We ran GFN1-xTB (tight binding) on In₂AlBP₄ (Amm2, orthorhombic) and found that its volume of the conventional unit cell is 341.7 Å³ and its number of formula units Z is 2.

We ran DFT-r2SCAN on BaTiO2(O2) (P4bm) and found that its volume of the conventional unit cell is 176.2 Å³ and its number of formula units Z is 2.

We ran DFT-PBEsol on BaYSe2H (P4/mmm) and found that its volume of the conventional unit cell is 128.3 Å³ and its number of atoms in the cell is 5.

When Y₃Al (Pm3̄m, cubic) is calculated with DFT-r2SCAN, the volume of the conventional unit cell is 110.2 Å³, the number of atoms in the cell is 4 and the volume per atom is 27.55 Å³.

We ran r²SCAN+rVV10 on Sr9In2As6Te3 (C2/m) and found that its volume of the conventional unit cell (Z = 2) is 1296 Å³ and its volume per atom is 32.39 Å³.

When AcHO₂ (P2₁/m, monoclinic) is calculated with BEEF-vdW, the volume of the conventional unit cell (Z = 2) is 123.3 Å³.

We ran DFT-PBEsol on Ag₂Nb₄O₁₁ (C2/m, monoclinic) and found that its volume of the conventional unit cell (34 atoms) is 459.9 Å³.

When Sr₃Hf₂TiPt₆ (Cmmm, orthorhombic) is calculated with DFT-HSE06, the volume of the conventional unit cell is 503.6 Å³ and the number of formula units Z is 2.

When TiRu₂Si (Fm3̄m, cubic) is calculated with PET-OMat-S (machine-learned potential), the volume of the conventional unit cell is 215.6 Å³ and the number of formula units Z is 4.

When niobium disilicide (Cmcm, orthorhombic) is calculated with r²SCAN+rVV10, the volume of the conventional unit cell is 179.2 Å³, the number of atoms in the cell is 12 and the volume per atom is 14.93 Å³.

When Ga4Se3S (Pmc21) is calculated with r²SCAN+D3(BJ), the volume of the conventional unit cell is 381.7 Å³ and the number of formula units Z is 2.

We ran DFT-r2SCAN on Sc3In5 (Cmmm) and found that its volume of the conventional unit cell is 360.0 Å³ and its number of atoms in the cell is 16.

When KGaSTe (R3m, rhombohedral) is calculated with DFT-PBEsol, the volume of the conventional unit cell (hexagonal axes) is 405.8 Å³, the number of formula units Z is 3 and the volume per atom is 33.82 Å³.

We ran HSEsol on Na2SnTe2 (P-3m1) and found that its volume of the conventional unit cell (5 atoms) is 155.8 Å³.

When Ba₂MgBi₂ (Cmc2₁, orthorhombic) is calculated with PET-OMat-S (machine-learned potential), the volume of the conventional unit cell (20 atoms) is 829.1 Å³ and the volume per atom is 41.46 Å³.

We ran DFT-PBEsol on IrPd₃ (I4/mmm, tetragonal) and found that its volume of the conventional unit cell is 114.7 Å³ and its number of atoms in the cell is 8.